Simulation summary

## Y3Mg2Pd3 (Cmcm)
r2SCAN results
cell volume: 710.4 Å³
number of atoms in the cell: 32
volume per atom: 22.20 Å³

## beta-AlNi
PBE results
volume of the conventional unit cell (Z = 1): 24.23 Å³

## CoScSi (#62)
PBEsol results
unit cell volume (12 atoms): 170.1 Å³

## Ge2TeI2 (#166)
r2SCAN+D4 results
cell volume V (hexagonal axes, Z = 3): 482.7 Å³